First-principles data

With r²SCAN+rVV10, we obtain for Br2GdO2Tb (P4mm, tetragonal) a net magnetic moment excluding Tb 4f moments of 0.00 μB per formula unit.